SrCu₃Hf₄O₁₂ in Im3̄, cubic; r2SCAN; electron density of states mass 12 m_e; effective density of conduction states at 300 K 1e+21 per cm³; distance to the next conduction band of its spin 0.00 eV; hole mass 3.6 m_e; hole density of states mass 7.3 m_e; effective density of valence states at 300 K 5e+20 per cm³
Y₂Pt₅Cu₂Au in P4/mbm, tetragonal; r2SCAN; plasma frequency 3.27 eV; rms Fermi velocity 4.12 ×10⁵ m/s; resistivity times mean free path 20.4 ×10⁻¹⁶ Ω m²; lowest plasma frequency 3.05 eV; highest plasma frequency 3.67 eV; resistivity times mean free path along best axis 16.8 ×10⁻¹⁶ Ω m²
SiBPN₄ in R3, rhombohedral; r2SCAN; mean longitudinal polar phonon 118 meV
Nb2V2GeSi in P4mm; r2SCAN; mean Bader basin volume (Nb) 15.4 Å³; mean Bader basin volume (V) 11.2 Å³; mean Bader basin volume (Ge) 18.8 Å³; mean Bader basin volume (Si) 17.9 Å³
Pb2TeO5 in C2/c, at 300 K; r2SCAN; lattice thermal conductivity 1.4 W/(m K); isotopically pure lattice thermal conductivity 1.4 W/(m K); lattice thermal conductivity in 100 nm grains 1.2 W/(m K); lattice thermal diffusivity 0.61 mm²/s; isochoric heat capacity 2.27 MJ/(m³ K); heat capacity weighted anharmonic linewidth percent of frequency 5.2
Ta₂RhAl₃ in P6₃/mmc, hexagonal; r2SCAN; density of states within about 0.4 eV of the Fermi level 0.560 states/eV per atom
BaCoP₂O₇ in P1̄, triclinic, neutral vacancy on the O sublattice (VO), Wyckoff position 2i (0.27, 0.63, 0.09), O-rich limit; r²SCAN+U; change of net moment 0.0 μB
NaCoBr3 in Ama2; r²SCAN+U+rVV10; calculated least direct gap 3.01 eV
BaSc₂S₄ in Pnma, orthorhombic; r2SCAN; volume 22.9 Å³/atom
Ba₂FeSe₃ in Pnma, orthorhombic; r²SCAN+rVV10; calculated least direct gap 0.80 eV
Rb₂YScTe₄ in P2/m, monoclinic, Mn dopant on a Sc site (MnSc); r²SCAN+rVV10 with HSE06 band edges; transition level above valence band (0/-1) 0.41 eV; transition level below conduction band (0/-1) 1.35 eV
Heusler Co₂MnGa in Fm3̄m, cubic; r2SCAN; bulk modulus 192 GPa
α-TiP (Ti(HPO₄)₂·H₂O); r²SCAN+rVV10; field gradient Vzz (Ti) -0.38 ×10²¹ V/m²; field gradient's asymmetry (Ti) 0.30; quadrupole coupling size (Ti) 2.25 MHz; highest NQR line (Ti) 0.477 MHz
ZrIr2Zn in P4/mmm; r2SCAN; wavelength (dip in reflectance) 470 nm; reflectance (dip in reflectance) 52 %
ZnBe3Se4 in I-42m; DD-RSH-CAM with spin-orbit coupling; calculated band gap 3.80 eV
Ti₄GaGe in P6̄m2, hexagonal; revTPSS; volume 15.5 Å³/atom